DFT results

With derived from diffusion Monte Carlo on cohesion (with LDA's fixed nodes) and from the RPA on formation and cohesion (on r2SCAN's orbitals), we obtain for monoclinic tetraboron carbide (B4C) (space group Cm) a shortfall of the RPA's cohesive energy of 0.47 eV per atom.

Calculations on triclinic SeS7 (space group P-1) with derived from diffusion Monte Carlo on cohesion (with LDA's fixed nodes) and from the RPA on formation and cohesion (on r2SCAN's orbitals) yield a shortfall of the RPA's cohesive energy of 0.16 eV per atom.